Simulation summary

Ni substituting for Ge (Ni_Ge) in α-Ga4GeO8 in C2/m was studied in r²SCAN, against HSE06's band edges, where its donor ionisation energy (E_C − E_D) equals 3.45 eV, its acceptor level above the VBM equals 2.18 eV and its depth of the deepest CTL from the closest band edge equals 2.07 eV. Within r²SCAN+rVV10, against HSE06's band edges, Ga on Sn's site in PtSnSbS4Cl3 in P-1 is found to have a donor ionisation energy (E_C − E_D) of 1.82 eV, an acceptor level above the VBM of 0.51 eV, a depth of the deepest CTL from the closest band edge of 0.51 eV, an acceptor PL peak energy of 1.25 eV and a classical barrier for nonradiative carrier capture of 0.93 eV. An interstitial Cu atom (Cu_i) in NaCl-type BaO was studied in a hydrogen-like model (on r²SCAN's band mass) (remark: a hydrogen-like estimate), where its donor ionisation energy (E_C − E_D) equals 0.00 eV. A Se vacancy (V_Se) in Zn3Ga2Se6 in C2 was studied in r²SCAN, against HSE06's band edges, where its donor ionisation energy (E_C − E_D) equals 1.37 eV and its depth of the deepest CTL from the closest band edge equals 0.80 eV. Within r²SCAN, against HSE06's band edges, interstitial Li in wolframite-type GaTaO4 in P2/c is found to have a donor ionisation energy (E_C − E_D) of 0.48 eV and a depth of the deepest CTL from the closest band edge of 0.48 eV. An interstitial Li atom (Li_i) in CdSnAsP in I212121 was studied in a hydrogen-like model (on r²SCAN+rVV10's band mass) (remark: a hydrogen-like estimate), where its donor ionisation energy (E_C − E_D) equals 0.00 eV and its depth of the deepest CTL from the closest band edge equals 0.00 eV. Vanadium substituting for Ga in Ga7AlP8 in F-43m was studied in r²SCAN, against HSE06's band edges, where its donor ionisation energy (E_C − E_D) equals 2.20 eV, its acceptor level above the VBM equals 1.78 eV and its depth of the deepest CTL from the closest band edge equals 0.49 eV. Interstitial Na in Zn3Mo2O9 in P21/m was studied in r²SCAN, against HSE06's band edges, where its donor ionisation energy (E_C − E_D) equals 1.27 eV and its depth of the deepest CTL from the closest band edge equals 1.27 eV.